Simulation summary

Within PBEsol, Mo3Ti [#71] is found to have a unit cell volume of 122.1 Å³ and a number of atoms in the cell of 8.
Within r2SCAN, Mo2NbTa [#225] is found to have a unit cell volume of 266.3 Å³, a number of formula units Z of 4 and a volume per atom of 16.64 Å³.
Within OFR2, Al2ScBaO6 [#148] is found to have a cell volume V (hexagonal axes) of 421.0 Å³, a number of formula units Z of 3 and a volume per atom of 14.03 Å³.
Within r2SCAN, GaPO4 [#1] is found to have a volume of the conventional unit cell (18 atoms) of 300.8 Å³ and a volume per atom of 16.71 Å³.
Within r2SCAN-L, Al9WTa2 [#69] is found to have a unit-cell volume (48 atoms) of 734.3 Å³.
U2N2S [#164] was studied in r2SCAN-L (remark: doubtful), where its unit-cell volume equals 85.39 Å³ and its number of formula units Z equals 1.
CdSiN2 [#156] was studied in optB88-vdW, where its unit cell volume equals 49.97 Å³, its number of formula units Z equals 1 and its volume per atom equals 12.49 Å³.
ordered In0.5Ga0.5Se [#186] was studied in PBE+D3(BJ), where its cell volume V (8 atoms) equals 215.3 Å³.
Within rigid-ion Morse (force field), SnMgO3 [#160] is found to have a unit cell volume (hexagonal axes) of 176.5 Å³, a number of atoms in the cell of 15 and a volume per atom of 11.77 Å³.
Within r2SCAN, Mo3Ca4O10 [#139] is found to have a unit cell volume of 427.4 Å³ and a number of formula units Z of 2.
V16Se15Br [#8] was studied in r2SCAN, where its cell volume V equals 1192 Å³, its number of atoms in the cell equals 64 and its volume per atom equals 18.62 Å³.
BaCm(PO4)2 [#15] was studied in r2SCAN, where its cell volume V equals 634.1 Å³ and its number of atoms in the cell equals 48.